Simulation summary

| Crystal | Symmetry | Method | Result | experiment |
|---|---|---|---|---|
| Ga₇Sn₆ intermetallic | R-3m, no. 166 | r²SCAN | energy above the ground-state hull 205 meV atom⁻¹; E_coh 2.83 eV/atom; electronic density of states at the Fermi level N(EF) 0.39 per eV per atom; bare linear specific-heat coefficient γb 12.0 mJ/(mol K²); volumetric mass density 6.74 g/cm3; formation energy per atom including spin-orbit coupling 0.208 eV/atom | - |
| ScYSeS | R3m, no. 160 | r²SCAN | energy above the ground-state hull 56 meV atom⁻¹; E_coh 5.44 eV/atom; electronic density of states at the Fermi level N(EF) 0.14 per eV per atom; bare linear specific-heat coefficient γb 1.32 mJ/(mol K²); volumetric mass density 4.86 g/cm3 | - |
| CaAu₃Al₇ intermetallic | R-3c, no. 167 | r²SCAN | energy above the ground-state hull 13 meV atom⁻¹; E_coh 3.90 eV/atom; electronic density of states at the Fermi level N(EF) 0.41 per eV per atom; bare linear specific-heat coefficient γb 10.7 mJ/(mol K²); volumetric mass density 6.86 g/cm3; formation energy per atom including spin-orbit coupling -0.530 eV/atom | - |
| CuO | C2/m | r²SCAN | energy above the ground-state hull 102 meV atom⁻¹; E_coh 4.04 eV/atom; electronic density of states at the Fermi level N(EF) 0.19 per eV per atom; bare linear specific-heat coefficient γb 0.88 mJ/(mol K²); volumetric mass density 6.72 g/cm3 | CuO (monoclinic, C2/c): cohesive energy 3.8272 eV per atom (0 K); CuO (tenorite, C2/c): density 6.5 g/cm³ (mineral specific gravity) |
| Y₂Mg₃Ni₂ intermetallic | Cmmm, no. 65 | r²SCAN | energy above the ground-state hull 0.0 meV atom⁻¹; E_coh 3.49 eV/atom; electronic density of states at the Fermi level N(EF) 0.63 per eV per atom; bare linear specific-heat coefficient γb 10.43 mJ/(mol K²); volumetric mass density 4.06 g/cm3 | - |
| Cu6AmO8Cl | Fm-3m | r²SCAN | energy above the ground-state hull 0.0 meV atom⁻¹; E_coh 4.32 eV/atom; electronic density of states at the Fermi level N(EF) 0.04 per eV per atom; bare linear specific-heat coefficient γb 1.6 mJ/(mol K²); volumetric mass density 6.62 g/cm3; formation energy per atom including spin-orbit coupling -1.235 eV/atom | - |
| Ba₃HfRu₂O₉ (barium hafnium ruthenium oxide) | P6₃/mmc, no. 194 | r²SCAN | energy above the ground-state hull 8 meV atom⁻¹; E_coh 5.96 eV/atom; electronic density of states at the Fermi level N(EF) 0.14 per eV per atom; bare linear specific-heat coefficient γb 5.0 mJ/(mol K²); volumetric mass density 7.50 g/cm3; formation energy per atom including spin-orbit coupling -2.580 eV/atom | - |
| La₆PtAu₅ intermetallic | Immm, no. 71 | r²SCAN | energy above the ground-state hull 75 meV atom⁻¹; E_coh 4.75 eV/atom; electronic density of states at the Fermi level N(EF) 0.79 per eV per atom; bare linear specific-heat coefficient γb 22.3 mJ/(mol K²); volumetric mass density 10.56 g/cm3; formation energy per atom including spin-orbit coupling -0.896 eV/atom | - |